{"formula": "W₂MoN₆", "sg": "P6̄2m", "xc": "r2SCAN meta-GGA", "net magnetic moment [μB per formula unit]": 0.00}
{"formula": "Nd₂MgIr₂", "sg": "Immm", "xc": "r2SCAN meta-GGA", "remark": "4f moments left out", "total magnetic moment per formula unit [μB]": 0.00}
{"formula": "La₃IrO₆", "sg": "R3̄", "xc": "HSE06 hybrid DFT", "magnetic moment [μB per formula unit]": 0.00}
{"formula": "MnCoB₈", "sg": "P2/m", "xc": "r2SCAN meta-GGA", "magnetic moment per formula unit [μB]": 1.79}
{"formula": "K₂Al₂As₂O₇", "sg": "Cm", "xc": "r2SCAN+rVV10", "total magnetic moment per formula unit [μB]": 0.00}
{"formula": "VMoSe₃Te", "sg": "P3m1", "xc": "r2SCAN meta-GGA", "total spin moment [μB/formula unit]": 1.02}
{"formula": "HoAg₂Ga", "sg": "Fm3̄m", "xc": "r2SCAN meta-GGA", "remark": "4f moments left out", "total spin moment [μB/formula unit]": 0.00}
{"formula": "La₂O₂Se", "sg": "I4/mmm", "xc": "DFT (PBE)", "total spin moment [μB/formula unit]": 0.00}
{"formula": "Ca₂ScUO₆", "sg": "P2₁/c", "xc": "r2SCAN+U", "magnetic moment [μB per formula unit]": 1.0}
{"formula": "NaMnCd3P3", "sg": "Pm", "xc": "r2SCAN+rVV10", "net moment [μB/formula unit]": 0.00}
{"formula": "Li2PdSn", "sg": "F-43m", "xc": "r2SCAN+rVV10", "total spin moment [μB/formula unit]": 0.00}
{"formula": "Sr₄V₆WO₁₆", "sg": "I4̄3m", "xc": "r2SCAN meta-GGA", "remark": "another spin order may be lower", "total spin moment [μB per formula unit]": 11.99}
{"formula": "Mn2NiIn3", "sg": "P4/mmm", "xc": "DFT (PBEsol)", "remark": "another spin order may be lower", "net moment per formula unit [μB]": 5.96}
{"formula": "ScP₃O₉", "sg": "Cc", "xc": "r2SCAN0", "total spin moment [μB per formula unit]": 0.00}
{"formula": "Hg2CrO4", "sg": "Fd-3m", "xc": "r2SCAN+U", "magnetic moment per formula unit [μB]": 0.00}
{"formula": "Ti₅Ru₈Sn₃", "sg": "Pm3̄m", "xc": "r2SCAN+rVV10", "total spin moment [μB per formula unit]": 0.00}
{"formula": "SnNbO₃F", "sg": "P2₁/c", "xc": "HSE06 hybrid DFT", "total magnetic moment [μB per formula unit]": 0.00}
{"formula": "Ti₂CuCd", "sg": "P4/nmm", "xc": "r2SCAN meta-GGA", "magnetic moment [μB/formula unit]": 0.00}
{"formula": "VTe", "sg": "Cmcm", "xc": "DFT (PBEsol)", "total magnetic moment per formula unit [μB]": 0.00}
{"formula": "Lu₃Ni₆Si₂", "sg": "Im3̄m", "xc": "r2SCAN meta-GGA", "net magnetic moment [μB per formula unit]": 0.00}
{"formula": "Rb2KFe2S4", "sg": "Cmcm", "xc": "r2SCAN meta-GGA", "total spin moment [μB/formula unit]": 0.00}
{"formula": "rock salt NpS", "xc": "r2SCAN meta-GGA", "remark": "another spin order may be lower", "total magnetic moment [μB per formula unit]": 4.20}
{"formula": "CuZn₆Be₆InS₁₄", "sg": "R3", "xc": "r2SCANh", "magnetic moment per formula unit [μB]": 0.00}
{"formula": "CoPdAg₂In", "sg": "P3m1", "xc": "AM05", "remark": "another spin order may be lower", "net magnetisation [μB per formula unit]": 1.86}
{"formula": "CaTeF₆", "sg": "Fm3̄m", "xc": "r2SCAN0", "total spin moment [μB/formula unit]": 0.00}
{"formula": "PtSbTe", "sg": "P213", "xc": "rev-vdW-DF2", "net moment m per formula unit [Bohr magnetons]": 0.00}
{"formula": "LaCoNi₂", "sg": "R3m", "xc": "r2SCAN meta-GGA", "magnetic moment [μB/formula unit]": 2.05}
{"formula": "Sr₄Ag₆HgCd(AsO₄)₆", "sg": "P1̄", "xc": "r2SCANh", "total spin moment [μB per formula unit]": 0.00}
{"formula": "PtCo3Ge2", "sg": "P4mm", "xc": "DFT (PBEsol)", "remark": "another spin order may be lower", "net moment [μB/formula unit]": 2.58}
{"formula": "EuRh2B2N", "sg": "I4/mmm", "xc": "r2SCAN meta-GGA", "magnetic moment [μB per formula unit]": 6.68}
{"formula": "Ti3CoAu", "sg": "Cmcm", "xc": "r2SCAN meta-GGA", "net moment per formula unit [μB]": 1.32}
{"formula": "Sr₃MnV₂O₈", "sg": "P2₁", "xc": "r2SCAN+U", "magnetic moment [μB/formula unit]": 0.00}